Computed values

trigonal Os1 Ti2 (P-3m1, #164) / r2SCAN / mean atomic volume 15.3 A^3/atom